When Ba<sub>8</sub>PtAg<sub>2</sub>In in P2/m is calculated with r²SCAN, the energy above hull is 93 meV/atom, the cohesive energy is 2.82 eV/atom, the states at Fermi level is 0.95 per eV per atom, the unenhanced Sommerfeld coefficient is 26.9 mJ/(mol K²), the density is 4.34 g/cm³ and the formation energy with spin-orbit coupling is -0.295 eV/atom.
When Nb<sub>2</sub>Ta<sub>2</sub>CN<sub>3</sub> in Pm is calculated with PBEsol+DMFT, the electronic heat capacity coefficient γ is 8.552 mJ/(mol K²).
When PdPt3Sb2 in C2/m is calculated with r²SCAN, the energy above hull is 94 meV/atom, the cohesive energy is 4.65 eV/atom, the states at Fermi level is 0.34 per eV per atom, the unenhanced Sommerfeld coefficient is 4.74 mJ/(mol K²), the density is 14.23 g/cm³ and the formation energy with spin-orbit coupling is -0.237 eV/atom.
We ran r2SCAN+rVV10, quasi-harmonic to first order, at constant pressure, with the electrons' part, if any on AlSiTe3 in P-31m and found that its heat capacity at constant pressure at 300 K by r2SCAN is 116.0 J/(mol K).
When Ti<sub>4</sub>CuNi in P4/mmm is calculated with PBEsol+DMFT, the electronic heat capacity coefficient γ is 11.742 mJ/(mol K²).
When the (101) surface plane of RuAl<sub>2</sub> in I4/mmm (thickness t = 5.9 Å) is calculated with PBEsol+DMFT, the electronic heat capacity coefficient γ is 4.170 mJ/(mol K²).
We ran r2SCAN+rVV10 on amorphous Ag21Te79 (remark: a learned potential made the glass) and found that its vibrational entropy at 300 K is 6.21 k_B per atom and its zero-point energy is 15.7 meV/atom.
When Ba2Ag3Ga5 in Ibam is calculated with r²SCAN, the energy above hull is 31 meV/atom, the cohesive energy is 3.05 eV/atom, the states at Fermi level is 0.43 per eV per atom, the unenhanced Sommerfeld coefficient is 10.1 mJ/(mol K²) and the density is 6.80 g/cm³.
We ran r²SCAN on cubic perovskite strontium germanate (SrGeO3) and found that its isochoric heat capacity (50 K) is 12.0 J/(mol K), its isochoric heat capacity (100 K) is 41.5 J/(mol K), its isochoric heat capacity (200 K) is 80.5 J/(mol K), its isochoric heat capacity (298 K) is 99.0 J/(mol K), its isochoric heat capacity (600 K) is 117.0 J/(mol K) and its isochoric heat capacity (1000 K) is 121.5 J/(mol K).
We ran r²SCAN on SrZr(BO<sub>3</sub>)<sub>2</sub> in R-3 and found that its isochoric heat capacity (50 K) is 28 J/(mol K), its isochoric heat capacity (100 K) is 72 J/(mol K), its isochoric heat capacity (200 K) is 129 J/(mol K), its isochoric heat capacity (298 K) is 162 J/(mol K), its isochoric heat capacity (600 K) is 213 J/(mol K) and its isochoric heat capacity (1000 K) is 234 J/(mol K).
When LaRhAs in I4<sub>1</sub>md (-2.25% equibiaxial strain in (001)) is calculated with PBEsol+DMFT, the electronic heat capacity coefficient γ is 3.852 mJ/(mol K²).
When SrCaY₄S₈ in #160 is calculated with r2SCAN+rVV10, the vibrational entropy (50 K) is 46 J/(mol K), the vibrational entropy (100 K) is 141 J/(mol K), the vibrational entropy (200 K) is 316 J/(mol K), the vibrational entropy (298 K) is 440 J/(mol K), the vibrational entropy (600 K) is 673 J/(mol K) and the vibrational entropy (1000 K) is 850 J/(mol K).